Task: estimate the DD-RSH-CAM result for fluorine replacing oxygen in α-V2O5 in Pmmn, orthorhombic (atomic position 4e: 0.25, 0.1, 0.49) (remark: further charges may be stable).
Answer: reorganization energy for electron capture by the q = +1 defect 1.10 eV and average phonon energy ⟨ħω⟩ for electron trapping at a defect of charge +1 108 meV